r2SCAN run on Cu6Al2Si (Immm) finished: volume of the unit cell = 218.3 Å³, number of atoms in the cell = 18
r²SCAN+rVV10 run on FeCrO3 (iron chromium oxide) (R-3, No. 148) finished: volume of the conventional unit cell (hexagonal axes) = 292.8 Å³, number of atoms in the cell = 30, volume per atom = 9.760 Å³
HSE06 run on KSbTeO6 (P-31c, No. 163) finished: cell volume = 287.3 Å³, number of formula units Z = 2
MACE-MPA-0 (machine-learned potential) run on Sc6O (P-31m) finished: cell volume = 144.7 Å³, number of atoms in the cell = 7